{"compound": "ordered Sn0.75Ge0.25Se", "space_group": "Pm, No. 6", "system": "uniaxial strain ε = -0.75% along [010]", "method": "rVV10", "calculated minimum direct energy gap [eV]": 0.839}
{"compound": "IrTi3", "space_group": "P4/mmm, No. 123", "method": "r2SCAN", "density of states N(E) averaged over approximately EF ± 0.2 eV [states/eV per atom]": 1.445, "⟨vF⟩ [10⁵ m/s]": 2.885, "G_VRH [GPa]": 70.80, "Hill Young's modulus EH [GPa]": 187.3, "relative energy vs. the Pm-3n polymorph [meV per atom]": 59.82, "ν (Hill average)": 0.323}
{"compound": "Ru2PdSi2", "space_group": "P4/mbm", "method": "r2SCAN+rVV10", "mean atomic volume [Å³/atom]": 13.2}
{"compound": "ordered LiMgAl0.5Ga0.5O3", "space_group": "C2, No. 5", "method": "PBEsol", "calculated electronic band gap [eV]": 4.02}
{"compound": "AuSn(10-11)/PbS(100) junction", "method": "r2SCAN+rVV10", "shortest nearest-neighbour distance across the interface [Å]": 2.55}
{"compound": "Cs2GeTeS2", "space_group": "C2/m", "method": "r2SCAN+rVV10", "energy above hull (E_hull) [meV per atom]": 10, "E_coh per atom [eV atom⁻¹]": 3.42, "crystallographic density Dx [g cm⁻³]": 3.99, "ΔEf with SOC [eV atom⁻¹]": -1.037}
{"compound": "BaP2", "space_group": "P21/c, No. 14", "method": "r2SCAN+SOC", "remark": "The undoped crystal's own electrons and holes change the coefficient by 10 μV/K or more up to 10¹⁸ per cm³ at 600 K and up to 10¹⁹ at 900 K, and the second set's often at heavier doping and lower temperature too. Those values hang on the gap, and on giving electrons and holes the same relaxation time. r2SCAN usually makes a gap too narrow. HSE06 gives these bands a gap of 1.12 eV", "undoped Seebeck coefficient at 600 K in the density-of-states scattering model [μV K⁻¹]": -587, "undoped Seebeck coefficient at 900 K in the density-of-states scattering model [μV K⁻¹]": -416}
{"compound": "Ti4N3", "space_group": "P63mc, No. 186", "method": "r2SCAN+rVV10", "remark": "the magnetic order is undecided", "total magnetic moment per atom [μB/atom]": 0.10}
{"compound": "La2Mo2O9", "space_group": "P1", "system": "electrons", "method": "r2SCAN+SOC", "remark": "The electrons are so heavy that they may hop rather than move in bands, which the calculation assumes", "Seebeck coefficient (1e+18 cm⁻³ doping, 300 K) [μV K⁻¹]": -699, "Seebeck coefficient (1e+19 cm⁻³ doping, 300 K) [μV K⁻¹]": -501, "Seebeck coefficient (1e+20 cm⁻³ doping, 300 K) [μV K⁻¹]": -303, "Seebeck coefficient (1e+21 cm⁻³ doping, 300 K) [μV K⁻¹]": -106}
{"compound": "SnZn2As3", "space_group": "Cc, No. 9", "system": "(010) slab, 18.3 Å thin film", "method": "LDA", "density of states N(E) averaged over approximately EF ± 0.2 eV [states/eV per atom]": 0.443}
{"compound": "RuLaCa2O6", "space_group": "P-1, No. 2", "system": "600 K", "method": "r2SCAN", "cubic-to-harmonic force ratio in percent at classical thermal displacements": 22, "percent of heat-carrying phonon scattering due to four-phonon processes": 19, "percentage contribution of tunneling to thermal conductivity": 41}
{"compound": "C6H5BrN2", "space_group": "P-1, No. 2", "system": "P = 4 GPa", "method": "GLLB-SC", "remark": "doubtful", "CBM effective mass [mₑ]": 2.07}